Simulation summary

Task: estimate the MS-B86bl result for Co<sub>3</sub>Ga<sub>2</sub>Al (No. 139) (I4/mmm order with 56% unlike pairs) (remark: doubtful: it includes the strain energy of another functional's geometry).
Answer: ΔE relative to the P4/mmm configuration -0.718 meV per atom

Q: What does AM05 give for Sc<sub>2</sub>AsSb (No. 74) (remark: doubtful: it includes the strain energy of another functional's geometry)?
A: The ΔE relative to the P4/mmm configuration is -25.57 meV per atom.